First-principles data

L12 Pd3Fe (uniaxially strained by -1.6% along [110]) was studied in HSE, where its atomic volume equals 14.4 Å3/atom.

Within r²SCAN, the (110) surface of B2 RuAl (Pm-3m) is found to have a specific surface energy of 2.44 J/m².

Within HSEsol, pyrochlore Ti2Lu2O7 (under 6 GPa pressure) is found to have a computed lowest direct bandgap of 4.314 eV.

Zn2SSe (Pmn21, No. 31) was studied in GGA-PBEsol, where its E_form equals -0.74 eV/atom.